Computed values

When Hg2OsCl8 (space group C2/m) is calculated with r2SCAN+rVV10, the Os spin moment magnitude (with SOC) is 1.06 Bohr magnetons.
When CeNiSn3 (space group Cmmm) is calculated with r2SCAN, the Ce spin moment magnitude (with SOC) is 1.02 Bohr magnetons.
When Cs2KPtO2 (space group Pnnm) is calculated with r2SCAN+rVV10, the Pt spin moment magnitude (with SOC) is 0.33 Bohr magnetons, the O spin moment magnitude (with SOC) is 0.16 Bohr magnetons and the net spin moment with SOC is 0.80 μB per formula unit.
We ran r2SCAN on Nb14VSn (space group P4/mmm) and found that its V spin moment magnitude (with SOC) is 1.37 Bohr magnetons.
We ran r2SCAN+rVV10 on C10H8N4O14SYb2 (space group C2/c) and found that its Yb spin moment magnitude (with SOC) is 0.86 Bohr magnetons and its net spin moment with SOC is 1.83 μB per formula unit.
When Zr5Fe2Au (space group I4/mcm) is calculated with r2SCAN, the Fe spin moment magnitude (with SOC) is 2.03 Bohr magnetons.
We ran r2SCAN on Sc2Ti2BiSb (space group I4mm) and found that its Ti spin moment magnitude (with SOC) is 1.21 Bohr magnetons.
We ran r2SCAN on CaMg2NpO6 (space group R3) and found that its Np spin moment magnitude (with SOC) is 0.96 Bohr magnetons and its net spin moment with SOC is 0.95 μB per formula unit.
When Pb2CoPaS5 (space group Cmc2_1) is calculated with r2SCAN, the Co spin moment magnitude (with SOC) is 1.93 Bohr magnetons.
We ran r2SCAN+U+rVV10 on HgMn3Cl8 (space group R-3m) and found that its Mn spin moment magnitude (with SOC) is 4.51 Bohr magnetons.
When CoTa4S8 (space group P6_3/mmc) is calculated with r2SCAN, the Co spin moment magnitude (with SOC) is 2.03 Bohr magnetons.
When ScTi2SnN (space group P4/mmm) is calculated with r2SCAN, the Ti spin moment magnitude (with SOC) is 0.42 Bohr magnetons.
When Rb3CeU2Se6 (space group C2/m) is calculated with r2SCAN+rVV10, the Ce spin moment magnitude (with SOC) is 1.09 Bohr magnetons, the U spin moment magnitude (with SOC) is 2.53 Bohr magnetons and the net spin moment with SOC is 6.77 μB per formula unit.
When TlSrTiCl6 (space group Cc) is calculated with r2SCAN+U+rVV10, the Ti spin moment magnitude (with SOC) is 0.83 Bohr magnetons and the net spin moment with SOC is 1.00 μB per formula unit.
When Li3AmSb2 (space group P-3m1) is calculated with r2SCAN, the Am spin moment magnitude (with SOC) is 6.16 Bohr magnetons.
We ran r2SCAN on BaCuUS4 (space group P21/m) and found that its U spin moment magnitude (with SOC) is 1.76 Bohr magnetons.